Mg2AgGa2 (space group C2/m) by r2SCAN => average QTAIM atomic volume of Mg 7.1 Å³, average QTAIM atomic volume of Ag 25.6 Å³, average QTAIM atomic volume of Ga 27.2 Å³
CoAm2O4 (space group P-1) by r2SCAN+U => average QTAIM atomic volume of Co 8.0 Å³, average QTAIM atomic volume of Am 18.0 Å³, average QTAIM atomic volume of O 12.0 Å³
CrMoSe2S2 (space group P-6m2) by r2SCAN+rVV10 => average QTAIM atomic volume of Cr 9.9 Å³, average QTAIM atomic volume of Mo 12.6 Å³, average QTAIM atomic volume of Se 24.2 Å³, average QTAIM atomic volume of S 21.6 Å³
Tl2NpO2F4 (space group C2/m) by r2SCAN+U => average QTAIM atomic volume of Tl 27.8 Å³, average QTAIM atomic volume of Np 14.3 Å³, average QTAIM atomic volume of O 15.6 Å³, average QTAIM atomic volume of F 14.9 Å³
L12 Ni3Pd by r2SCAN => average QTAIM atomic volume of Ni 10.8 Å³, average QTAIM atomic volume of Pd 14.7 Å³
NaTiF4 (space group Pbcn) by r2SCAN+U => average QTAIM atomic volume of Na 8.3 Å³, average QTAIM atomic volume of Ti 8.1 Å³, average QTAIM atomic volume of F 15.7 Å³
K2ZnSnO4 (space group I-4) by r2SCAN => average QTAIM atomic volume of K 19.1 Å³, average QTAIM atomic volume of Zn 11.5 Å³, average QTAIM atomic volume of Sn 13.8 Å³, average QTAIM atomic volume of O 17.1 Å³
NaYSiS4 (space group P21) by r2SCAN => average QTAIM atomic volume of Na 10.3 Å³, average QTAIM atomic volume of Y 14.6 Å³, average QTAIM atomic volume of Si 5.3 Å³, average QTAIM atomic volume of S 32.0 Å³
YbAgSe2 (space group P212121) by r2SCAN+rVV10 => average QTAIM atomic volume of Ag 21.0 Å³, average QTAIM atomic volume of Yb 15.2 Å³, average QTAIM atomic volume of Se 29.7 Å³
LaRh2B2N (space group I4/mmm) by r2SCAN => average QTAIM atomic volume of La 18.6 Å³, average QTAIM atomic volume of Rh 16.4 Å³, average QTAIM atomic volume of B 5.6 Å³, average QTAIM atomic volume of N 13.1 Å³
BaCaLa2In4 (space group R-3m) by r2SCAN => average QTAIM atomic volume of Ba 28.2 Å³, average QTAIM atomic volume of Ca 16.0 Å³, average QTAIM atomic volume of La 27.8 Å³, average QTAIM atomic volume of In 39.7 Å³
Ba2CaCu2ZnO6 (space group P4/mmm) by r2SCAN+U => average QTAIM atomic volume of Ba 24.3 Å³, average QTAIM atomic volume of Ca 11.1 Å³, average QTAIM atomic volume of Cu 10.5 Å³, average QTAIM atomic volume of Zn 22.5 Å³, average QTAIM atomic volume of O 13.9 Å³